Calculated properties

LaMn2Si2N [Cmmm, orthorhombic] / r2SCAN-L / N(E) within ~0.4 eV of EF 0.560 states/eV per atom / maximum atom-resolved spin moment 2.305 μ_B
V3Mo2 [Fmmm, orthorhombic] / WC / N(E) within ~0.4 eV of EF 1.064 states/eV per atom
CaCrOS [Cmc2_1, orthorhombic] / AM05 / N(E) within ~0.4 eV of EF 0.574 states/eV per atom / maximum atom-resolved spin moment 2.847 μ_B
PdPtBi2O8 [P2/m, monoclinic], (100) in-plane biaxial strain of +1% / PBEsol / N(E) within ~0.4 eV of EF 0.412 states/eV per atom / ΔE vs. the undeformed cell 1.457 meV per atom / mean in-plane stress σ∥ (positive = tensile) 1.820 GPa
TiCoPdGa [I-4m2, tetragonal] / PBEsol / N(E) within ~0.4 eV of EF 0.599 states/eV per atom
CrCo2Ge Heusler alloy / r²SCAN / N(E) within ~0.4 eV of EF 0.470 states/eV per atom / spin polarization near the Fermi level 87.19 % / maximum atom-resolved spin moment 2.230 μ_B
ordered AlSb0.25As0.75 [Pm-3m, cubic] / r²SCAN / N(E) within ~0.4 eV of EF 0.390 states/eV per atom / max. Γ phonon freq. (computed cell) 304.3 cm-1
HfPdIn2 [P4/mmm, tetragonal], Ga substituting for In, substituted fraction x = 1/16 / r²SCAN / N(E) within ~0.4 eV of EF 0.381 states/eV per atom
V18CuNi2P3 [P3, trigonal] / vdW-DF2 / N(E) within ~0.4 eV of EF 1.149 states/eV per atom
LaAuTiO4 [P4/nmm, tetragonal], under an applied pressure of 9 GPa / AM05 / N(E) within ~0.4 eV of EF 0.108 states/eV per atom
BaAuZn2Ge [I4mm, tetragonal] / r2SCAN-L / N(E) within ~0.4 eV of EF 0.378 states/eV per atom
SnMoSe4 [Cm, monoclinic], neutral missing Se atom (next to 2 Mo and 1 Sn), supercell size: 36 atoms / r2SCAN+rVV10 / N(E) within ~0.4 eV of EF 0.391 states/eV per atom
Fe2CoNiPd4P4 [I-42m] / r²SCAN / N(E) within ~0.4 eV of EF 0.364 states/eV per atom / max. Γ phonon freq. (computed cell) 456.1 cm-1 / energy relative to the composition-weighted average of FeCoPd2P2 and FeNiPd2P2 in their P-4m2 forms -8.816 meV per atom
CuAl2O4 [Fd-3m, cubic], W substituting for Al, substituted fraction x = 1/16 / PBEsol / N(E) within ~0.4 eV of EF 0.450 states/eV per atom / spin polarization near the Fermi level -65.35 % / net magnetic moment of the simulation cell (spin only) 5 μ_B / maximum atom-resolved spin moment 0.505 μ_B
FeAs3O7 [C2221] / LDA+U (remark: not the ground state) / N(E) within ~0.4 eV of EF 0.244 states/eV per atom / spin polarization near the Fermi level 7.69 % / maximum atom-resolved spin moment 3.702 μ_B
ordered BaIn2.5Al1.5 [C222, orthorhombic] / HSE06 / N(E) within ~0.4 eV of EF 0.229 states/eV per atom